Simulation summary

Experiment gives Ga2O3 (C2/m) a band gap of 4.7 eV (β). Calculations on beta-gallium sesquioxide (space group C2/m, No. 12) with GW (G0W0 from r2SCAN) yield a calculated band gap of 4.83 eV.
Calculations on CaTiF5 (space group Immm) with HSE06 (remark: not the ground state) yield a net moment of 0.00 μB per atom.
With r2SCAN+rVV10, we obtain for C10H20N2O6 (space group P21/c) an electrons per atom (filled shells, N 2p) of 3.6 and a band centre from the valence band top (filled shells, N 2p) of -6.97 eV.
With r2SCAN with HSE06 band edges, we obtain for the Dy vacancy (V$_{Dy}$) in cubic dysprosium sesquioxide (space group Ia-3, No. 206) (lattice site 8a (0 0 0), growth environment most favourable for its incorporation) a formation energy with Fermi level at valence band top (charge +1) of 5.72 eV, a formation energy with Fermi level at valence band top (charge 0) of 6.74 eV, a formation energy with Fermi level at valence band top (charge -2) of 8.94 eV and a formation energy with Fermi level at valence band top (charge -3) of 10.88 eV.
Calculations on a self-trapped electron polaron in tetragonal copper aluminium ditelluride (space group I-42d, No. 122) with r2SCAN+rVV10 (remark: no self-trapped carrier was found) yield a trapping energy of 0.00 eV.
Calculations on Co on the vanadium site (Co$_{V}$) in tetragonal oxovanadium(V) phosphate (space group P4/n, No. 85) (in the growth regime where the defect forms most readily) with r2SCAN+rVV10 with HSE06 band edges yield a formation energy with Fermi level in mid gap of 2.55 eV.
With PBEsol, we obtain for monoclinic Ba$_3$MoO$_6$ (space group C2/m, No. 12) (+2% (010) biaxial strain) a lowest optical phonon at the zone centre (negative if imaginary) of 71.76 cm⁻¹, a mean electronic relative permittivity of 4.911 and a long-wavelength refractive index (mean over directions) of 2.216.
With r2SCAN+rVV10, we obtain for orthorhombic ZnCr$_2$ZrSe$_6$ (space group Pmc2$_1$, No. 26) a density of 5.50 g/cm³, an energy above competing phases of 13 meV/atom and a cohesive energy of 4.20 eV/atom.
Calculations on Fr3MgH5 (space group I4/mcm) with r2SCAN+rVV10 yield a nearest neighbours (Mg–H) of 1.85 Å and a nearest neighbours (Fr–H) of 3.08 Å.
With HSE06, we obtain for monoclinic Sr$_6$Y$_2$Al$_4$O$_{15}$(100) surface (space group C2, No. 5) (outermost layer O, subsurface O and Al, from the bulk band edges) a surface ionization energy of 7.19 eV.
Calculations on trigonal Sr$_2$MgH$_6$ (space group P-3m1, No. 164) with r2SCAN shifted to the HSE06 gap yield a refractive index at 589 nm (across c) of 2.08 and a refractive index at 589 nm (along c) of 2.11.
With r2SCAN, we obtain for monoclinic GaAl$_2$N$_3$ (space group Cm, No. 8) (calculated at 300 K) a cubic forces at classical thermal displacements percent of harmonic of 12, a four phonon percent of heat carrying phonons scattering of 2 and a tunnelling percent of conductivity of 0.00.
Calculations on holes in monoclinic scandium sesquioxide with r2SCAN + spin-orbit coupling yield a highest power factor over relaxation time (300 K) of 9.3 ×10¹⁰ W/(m K² s), a highest power factor over relaxation time (600 K) of 25 ×10¹⁰ W/(m K² s) and a highest power factor over relaxation time (900 K) of 36 ×10¹⁰ W/(m K² s).
With r2SCAN, we obtain for hexagonal ReMn$_2$ (space group P6$_3$/mmc, No. 194) a net moment of 0.00 μB per atom.
Calculations on orthorhombic Sc$_4$PSe$_3$ (space group Cmmm, No. 65) with r2SCAN yield a shear modulus of 54.8 GPa, a Young's modulus of 136 GPa, a Poisson ratio of 0.24, a density of 4.64 g/cm³, a hydrostatic bulk modulus of 88.7 GPa and a universal anisotropy index of 0.62.
Calculations on tetragonal CaAu$_6$Al (space group P4/mmm, No. 123) with r2SCAN yield a states at Fermi level with spin-orbit coupling of 0.40 per eV per atom.